First-principles data

ZnWZr (space group Imma) was studied in GGA-PBE, where its theoretical density equals 10.64 g/cm^3, its energy relative to competing phases equals 165 meV atom⁻¹, its atomisation energy per atom equals 5.29 eV per atom and its density of states at the Fermi level equals 0.87 per eV per atom.

Within r2SCAN+rVV10, Sm2ZrN2S2 (space group R-3m) is found to have a theoretical density of 6.11 g/cm^3 and an energy relative to competing phases of 516 meV atom⁻¹.

Within r²SCAN, MgZn2-type Tc₂Sc is found to have a theoretical density of 7.95 g/cm^3, an atomisation energy per atom of 5.84 eV per atom and a density of states at the Fermi level of 1.05 per eV per atom.

SnKAs (space group P6₃mc) was studied in GGA-PBE, where its theoretical density equals 3.95 g/cm^3, its energy relative to competing phases equals -40 meV atom⁻¹ and its atomisation energy per atom equals 2.74 eV per atom.

ZrLuSb (space group I4/mmm) was studied in r²SCAN, where its theoretical density equals 8.81 g/cm^3, its energy relative to competing phases equals 12 meV atom⁻¹, its atomisation energy per atom equals 5.03 eV per atom and its density of states at the Fermi level equals 0.89 per eV per atom.

Within r²SCAN, CoSrOS (space group P6₃mc) is found to have a theoretical density of 4.37 g/cm^3, an energy relative to competing phases of 9 meV atom⁻¹ and an atomisation energy per atom of 4.90 eV per atom.

Within r2SCAN+rVV10, Ta₂CaCs₂O₇ (space group I4/mmm) is found to have a theoretical density of 6.88 g/cm^3, an energy relative to competing phases of 10 meV atom⁻¹ and an atomisation energy per atom of 6.35 eV per atom.

Cu₂KSe₂ (space group I4/mmm) was studied in r²SCAN, where its theoretical density equals 5.02 g/cm^3, its energy relative to competing phases equals -23 meV atom⁻¹, its atomisation energy per atom equals 3.39 eV per atom and its density of states at the Fermi level equals 0.52 per eV per atom.